First-principles data

Within DFT (r2SCAN), Ca2NNa2 [P-3m1] is found to have a lowest principal resistivity ρ_min at 300 K (phonon scattering only) of 4.04 micro-ohm cm.
BaGa [R-3m] was studied in DFT-PBEsol, where its lowest principal resistivity ρ_min at 300 K (phonon scattering only) equals 75.79 micro-ohm cm, its ρ_max/ρ_min over crystal directions equals 1.33, its phonon-limited electrical resistivity at 77 K from the Ziman formula equals 20.85 micro-ohm cm, its phonon-limited temperature coefficient of resistivity α (300 K) equals 0.340 % per K, its electron mean free time in the Drude model at 300 K equals 19.2 fs and its unscreened plasma energy ħω_p calculated with the PBEsol functional equals 1.68 eV.